According to r²SCAN, Dy3U2Ru4 in I4/mmm (remark: 4f moments left out) has a net magnetic moment μ of 0.3 Bohr magnetons per atom.